rigid-ion Morse (force field) gives TiSiO₄ in F4̄3m a volume of the unit cell (Z = 4) of 480.4 Å³ and a volume per atom of 20.02 Å³.

r2SCAN+rVV10 predicts that TlBiHg₄S₄ in F4̄3m has a unit cell volume (40 atoms) of 1513 Å³.